At the DFT-HSE06 level, Ge7C (space group Cm) shows a unit-cell volume (16 atoms) of 318.1 Å³.
According to DFT-PBEsol, fcc rhodium has a volume of the conventional unit cell (4 atoms) of 54.01 Å³.
At the DFT-PBEsol level, tetragonal BaAgCuSb₂ (space group P4/nmm) shows a unit cell volume (Z = 2) of 241.7 Å³.
At the SevenNet-0 (machine-learned potential) level, monoclinic Au₂Cu₃Al₅ (space group C2/m) shows a volume of the conventional unit cell (20 atoms) of 309.2 Å³ and a volume per atom of 15.46 Å³.
At the DFT-r2SCAN level, rhombohedral Cd₄MgSeTe₄ (space group R3m) shows a unit cell volume (hexagonal axes) of 1009 Å³ and a number of formula units Z of 3.
At the DFT-HSE06 level, MoPtAu (space group Cmmm) shows a cell volume of 189.1 Å³ and a number of atoms in the cell of 12.
According to DFT-HSE06, LaY3Ag2 (space group P4/mmm) has a cell volume V of 170.0 Å³ and a number of formula units Z of 1.
At the DFT-r2SCAN level, rhombohedral nickel(III) oxide (space group R3̄c) shows a cell volume V (hexagonal axes, Z = 6) of 267.0 Å³.
At the r2SCAN+D3 level, Nowotny–Juza lithium zinc nitride shows a unit-cell volume of 112.8 Å³ and a number of atoms in the cell of 12.
According to DFT-PBEsol, ScZr2Zn5 (space group I4/mmm) has a unit cell volume of 265.6 Å³ and a number of atoms in the cell of 16.
At the DFT-r2SCAN level, RbNaOs2O8 (space group C2/m) shows a conventional cell volume of 475.2 Å³ and a number of formula units Z of 2.
At the DFT-PBEsol level, hcp tin (space group P6₃/mmc) shows a unit cell volume (2 atoms) of 52.01 Å³ and a volume per atom of 26.01 Å³.
According to DFT-r2SCAN, PdNi2Sn4 (space group P-1) has a unit cell volume (Z = 1) of 131.1 Å³.
According to DFT-PBEsol, tetragonal LaPdZnGe₂ (space group I4̄m2) has a unit-cell volume (10 atoms) of 188.0 Å³.
According to DFT-PBEsol, trigonal Co₃PdNi₂ (space group P3m1) has a volume of the unit cell of 67.54 Å³ and a number of formula units Z of 1.
According to DFT-PBEsol, hexagonal WSn₂ (space group P6₂22) has a conventional cell volume (9 atoms) of 175.1 Å³.